Computed values

compound	space group	system	theory	remark	result
C13H11ClF2N2O3	No. 2	-	r2SCAN+rVV10	-	electrons per atom (filled shells, C 2p) 2.6; band centre from the valence band top (filled shells, C 2p) -5.49 eV; electrons per atom (filled shells, H 1s) 0.7; band centre from the valence band top (filled shells, H 1s) -5.60 eV; electrons per atom (filled shells, O 2p) 4.4; band centre from the valence band top (filled shells, O 2p) -4.82 eV
MgCN2	No. 122	-	r²SCAN	-	bulk over shear modulus 3.52; longitudinal sound speed 6.59 km/s; transverse sound speed 2.99 km/s; mean sound speed 3.37 km/s; Debye temperature 419 K; minimum lattice thermal conductivity 1.2 W/(m K)
Fe–Co–Zr amorphous alloy (52 at.% Fe, 28 at.% Co and 20 at.% Zr)	-	-	r²SCAN	a learned potential made the glass; some cells are partly ordered	density 7.71 g/cm³
AuRb6I2Br3	No. 12	-	r2SCAN with spin–orbit coupling	-	valence spin splitting 0.00 meV; valence spin splitting coefficient α 0.00 eV Å; conduction spin splitting 0.00 meV; conduction spin splitting coefficient α 0.00 eV Å
VCu3Te3S	No. 160	promethium-on-copper substitution (Pm(Cu)), under the most favorable growth conditions for the defect	r2SCAN with HSE06 band edges	further charges may be stable	formation energy with Fermi level at valence band top (charge +2) 2.30 eV; formation energy with Fermi level at valence band top (charge +1) 2.30 eV
Bi4Rh3Sr2	No. 69	-	r2SCAN+rVV10	-	magnetisation 0.036 T; spin polarisation at Fermi level 35 %
Zn2GeSiN4	No. 82	missing germanium atom (v(Ge))	r2SCAN with HSE06 band edges	further charges may be stable	transition level above valence band (-2/-4) 3.69 eV
BaHgNiF6	P-31c	-	r2SCAN+U shifted to the HSE06 gap	-	onset of direct absorption at 1 per μm 4.75 eV; computed onset above band gap 0.55 eV; onset of direct absorption at 10 per μm 6.25 eV; direct absorption at 589 nm 0.00 per μm; efficiency of an ideal solar cell 0.5 μm thick by direct absorption 0.0 %